With r²SCAN, we obtain for rhombohedral Sc4RhPd2In (R-3m) a PDOS(E_F) of scandium 3d orbitals per eV per atom of Sc of 0.44, a PDOS(E_F) of rhodium 4d orbitals per eV per atom of Rh of 0.25, a PDOS(E_F) of palladium 4d orbitals per eV per atom of Pd of 0.20, a PDOS(E_F) of indium 5s orbitals per eV per atom of In of 0.016 and a PDOS(E_F) of indium 5p orbitals per eV per atom of In of 0.46. With HSE06, we obtain for orthorhombic Li4NI (Pbcm) a calculated band gap of 2.81 eV.